Crystal  Symmetry  Method  Result
BaCdAsF  P4/nmm  DFT-PBEsol  unit cell volume 180.4 Å³; number of formula units Z 2; volume per atom 22.56 Å³
Ta₂B (ditantalum boride)  I4/mcm  DFT (r2SCAN)  cell volume V 163.4 Å³; number of atoms in the cell 12
InGa₅TeSe₅  Cm  rVV10  cell volume 662.1 Å³; number of formula units Z 2
CGe₃  P4̄m2  DFT-PBEsol  unit cell volume 67.40 Å³; number of formula units Z 1
Gd₂Pd₄InSn  P4/mmm  DFT-PBE  unit cell volume 160.6 Å³; number of atoms in the cell 8
orthorhombic zinc silicon nitride  Pna2₁  DFT-PBEsol  volume of the conventional unit cell (Z = 4) 164.5 Å³
Li₂AgPSe₄  I4̄2m  SevenNet-0 (machine-learned potential)  conventional cell volume 388.8 Å³; number of formula units Z 2
Ga5PAs4  R3m  DFT-PBEsol  unit cell volume (hexagonal axes) 664.1 Å³; number of formula units Z 3
HgCr2Se4  Fd-3m  DFT (r2SCAN)  unit-cell volume 1270 Å³; number of formula units Z 8
NbV3O8  Cm  r2SCAN+U  unit cell volume (Z = 2) 292.3 Å³
Cd₁₅IrO₈Te₈  P1  DFT (r2SCAN)  cell volume 734.7 Å³; number of atoms in the cell 32; volume per atom 22.96 Å³
Fe₄Ni₁₅Sn  P4/mmm  DFT (r2SCAN)  unit cell volume (20 atoms) 224.2 Å³
CaCu2In  Pmma  DFT (r2SCAN)  cell volume 152.6 Å³; number of formula units Z 2
BaFe₂HfO₆  P4/mmm  PET-OMat-S (machine-learned potential)  conventional cell volume 120.0 Å³; number of atoms in the cell 10
CsTa₃W₄SnSb₂  C2/m  r2SCAN+rVV10  unit cell volume (Z = 4) 996.2 Å³
MgPb₂I₆  C2/m  rVV10  unit-cell volume 729.9 Å³; number of formula units Z 2; volume per atom 40.55 Å³
Zn₂SbBr  I4̄2d  DFT (r2SCAN)  cell volume (16 atoms) 454.8 Å³
cubic Na3Sb  Fm-3m  DFT (r2SCAN)  cell volume V (Z = 4) 415.5 Å³
Li₃EuBi₂S₆  C2/m  MACE-MPA-0 (machine-learned potential)  unit cell volume 524.2 Å³; number of formula units Z 2
InScN2  P3m1  MACE-MPA-0 (machine-learned potential)  unit cell volume 60.92 Å³; number of formula units Z 1
Nb₁₀ZnAl₄  P4₂/mnm  DFT (r2SCAN)  unit-cell volume (Z = 2) 508.5 Å³; volume per atom 16.95 Å³
Mg2GeSiAs4  I-4  DFT (LDA)  conventional cell volume 375.1 Å³; number of atoms in the cell 16; volume per atom 23.45 Å³
Ti4CN3  I4/mmm  DFT (r2SCAN)  cell volume V (16 atoms) 154.2 Å³
WZ gallium arsenide  -  r2SCAN+D3(BJ)  unit-cell volume (Z = 2) 90.30 Å³